Compound, Functional, Remark, Result
Al(111) deposited on HfO2(011) (Pbca), r2SCAN+rVV10, this method failed a lab check: work of separation, work of separation 1.16 J/m²
amorphous Hf60Al20Zr14Si6 oxide, r2SCAN+rVV10, a learned potential made the glass, Cahill-Pohl minimum thermal conductivity at 300 K 0.99 W/(m K); Cahill-Pohl minimum thermal conductivity at high temperature 1.1 W/(m K); longitudinal speed of sound 5.13 km/s; transverse speed of sound 2.72 km/s